Compound; Symmetry; Theory; Result
Gd2PuO6; Immm; DFT (r2SCAN); "local magnetic moment on Gd 6.85 Bohr magnetons; local magnetic moment on Pu 2.22 Bohr magnetons"
La5Sn3Se; P63/mcm, #193; DFT (r2SCAN); local magnetic moment on Sn -0.05 Bohr magnetons
MnRh6Ga5; Cmmm, #65; DFT (r2SCAN); local magnetic moment on Mn 3.97 Bohr magnetons
KHg2CoO4; I222; r2SCAN+U; "local magnetic moment on Co 2.83 Bohr magnetons; local magnetic moment on O 0.19 Bohr magnetons"
Ag6ThF12; R-3, #148; DFT (r2SCAN); local magnetic moment on Ag 0.22 Bohr magnetons
MnPt12In3; P4/mmm, #123; DFT (r2SCAN); local magnetic moment on Mn 4.07 Bohr magnetons
NaCeF4; I41/amd; r2SCAN+U; local magnetic moment on Ce 0.95 Bohr magnetons
ScCo4Al; F-43m, #216; DFT (r2SCAN); "local magnetic moment on Sc -0.31 Bohr magnetons; local magnetic moment on Co 1.73 Bohr magnetons; local magnetic moment on Al -0.03 Bohr magnetons"
LaEu2SnN; P4/mmm, #123; r2SCAN+rVV10; "local magnetic moment on La 0.07 Bohr magnetons; local magnetic moment on Eu 6.61 Bohr magnetons; local magnetic moment on Sn -0.13 Bohr magnetons; local magnetic moment on N -0.17 Bohr magnetons"
Li4FeO(PO4)2; C2/m; r2SCAN+U; local magnetic moment on Fe 3.38 Bohr magnetons
K2UBr2Cl4; C2/m, #12; r2SCAN+U; local magnetic moment on U 1.87 Bohr magnetons
La2FeGa6; Fm-3m, #225; DFT (r2SCAN); local magnetic moment on Fe 2.77 Bohr magnetons
RbGdF4; P4/mmm, #123; DFT (r2SCAN); local magnetic moment on Gd 6.89 Bohr magnetons
NaNiF4; P21/c, #14; r2SCAN+U; local magnetic moment on Ni 0.97 Bohr magnetons
Ti8TaNb2; C2/m; DFT (r2SCAN); local magnetic moment on Ta 0.22 Bohr magnetons
Ce2CrRhP2O2; P-4m2, #115; DFT (r2SCAN); "local magnetic moment on Cr 2.39 Bohr magnetons; local magnetic moment on Rh -0.23 Bohr magnetons; local magnetic moment on P -0.12 Bohr magnetons"